- LaCrO4 (I41/a): PBEsol magnetic moment per formula unit 1.00 μB